According to r²SCAN+U, β-NiC2O4 has a density ρ of 3.54 g cm⁻³ and an energy relative to competing phases of 88 meV/atom. According to r²SCAN+U, Cs2TlMoF6 (space group Fm-3m) has a density ρ of 5.40 g cm⁻³ and an energy relative to competing phases of -24 meV/atom. Measurements on it find a density of 5.32 g/cm³ (elpasolite, powder). At the r²SCAN level, SmLi3Sb2 (space group #164) shows a density ρ of 5.22 g cm⁻³, an energy relative to competing phases of -19 meV/atom and an electronic density of states at the Fermi level N(EF) of 0.01 per eV per atom. At the r²SCAN+U level, Sc2Co3F15 (space group #10) shows a density ρ of 2.99 g cm⁻³ and an energy relative to competing phases of 27 meV/atom. At the PBE level, Al3Sc2Si2 (space group #12) shows a density ρ of 3.15 g cm⁻³, a cohesive energy Ec of 4.47 eV per atom and an electronic density of states at the Fermi level N(EF) of 0.31 per eV per atom. At the r²SCAN+U level, Cr3CoLi3O8 (space group #166) shows a density ρ of 4.39 g cm⁻³ and an energy relative to competing phases of 52 meV/atom. At the PBEsol level, TaHf2LuO8 (space group #36) shows a density ρ of 10.21 g cm⁻³. At the r²SCAN level, ordered K0.5Na0.5N3 (space group #67) shows a density ρ of 2.11 g cm⁻³, an energy relative to competing phases of 22 meV/atom and a cohesive energy Ec of 3.97 eV per atom. At the r²SCAN level, Mg2I2O9 (space group #8) shows a density ρ of 4.62 g cm⁻³, an energy relative to competing phases of 168 meV/atom and a cohesive energy Ec of 3.41 eV per atom. According to r²SCAN, GaAuMg (space group #189) has a density ρ of 9.11 g cm⁻³, an energy relative to competing phases of -34 meV/atom, a cohesive energy Ec of 3.10 eV per atom and an electronic density of states at the Fermi level N(EF) of 0.27 per eV per atom. At the r²SCAN+rVV10 level, Li4HgP2 (space group R-3m) shows a density ρ of 3.67 g cm⁻³, an energy relative to competing phases of 22 meV/atom and a cohesive energy Ec of 2.65 eV per atom. According to r²SCAN, MnAg2F6 (space group #164) has a density ρ of 5.80 g cm⁻³ and a cohesive energy Ec of 3.65 eV per atom. At the r²SCAN+U level, FeK3F6 (space group #14) shows a density ρ of 2.89 g cm⁻³ and an energy relative to competing phases of -17 meV/atom. At the r²SCAN level, CuBS2 (space group #122) shows a density ρ of 4.08 g cm⁻³ and an energy relative to competing phases of -15 meV/atom. According to r²SCAN+rVV10, LiCaAlO6H6 (space group #146) has a density ρ of 2.46 g cm⁻³ and a cohesive energy Ec of 4.48 eV per atom. According to PBE, CrGdS3 (space group #62) has a density ρ of 5.26 g cm⁻³, an energy relative to competing phases of 20 meV/atom and a cohesive energy Ec of 4.79 eV per atom. In experiments on CrGdS3 (monoclinic, P21/c), the density is 5.29 g/cm³ (X-ray density).